Cs4Cl5 [Cmmm]
functional: DFT (PBE)
density: 2.68 g cm⁻³
formation energy with respect to competing phases: 18 meV atom⁻¹
atomisation energy per atom: 2.90 eV per atom

orthorhombic PtRb2P2 [No. 63]
functional: r²SCAN+rVV10
density: 5.05 g cm⁻³
formation energy with respect to competing phases: -5 meV atom⁻¹
atomisation energy per atom: 3.61 eV per atom

Cr2UO6 [P-31m]
functional: r2SCAN meta-GGA
density: 7.29 g cm⁻³
formation energy with respect to competing phases: -24 meV atom⁻¹
atomisation energy per atom: 6.09 eV per atom
experiment: Cr2UO6 (phase not stated): density = 7.31 g/cm³ (calculated from X-ray cell, powder X-ray diffraction)

monoclinic NH4P [No. 14]
functional: r²SCAN+D4
density: 1.31 g cm⁻³
formation energy with respect to competing phases: 85 meV atom⁻¹

BaO [P63/mmc]
functional: r2SCAN meta-GGA
density: 6.04 g cm⁻³
atomisation energy per atom: 5.19 eV per atom
experiment: BaO (Fm-3m): cohesive energy = 233.3 kcal/mol; BaO (cubic, Fm-3m): density = 5.992 g/cm³ (single crystal, 298 K)

antiperovskite Ca3PbO [Pm-3m], no spin
functional: r2SCAN meta-GGA
density: 5.04 g cm⁻³
atomisation energy per atom: 4.15 eV per atom

tetragonal MoKO2N [No. 99]
functional: r2SCAN meta-GGA
density: 4.09 g cm⁻³
atomisation energy per atom: 5.01 eV per atom

trigonal HfTaC2 [No. 164]
functional: DFT (PBEsol)
density: 13.06 g cm⁻³
average distance from each atom to its closest neighbor: 2.285 Å
lattice constant a: 3.174 Å
length of lattice vector c: 5.586 Å
average distance from the Hf site to its 6 nearest neighbors: 2.343 Å
experiment: Ta0.5Hf0.5C (alloy, rock salt, Fm-3m): density = 13.6 g/cm³ (X-ray diffraction)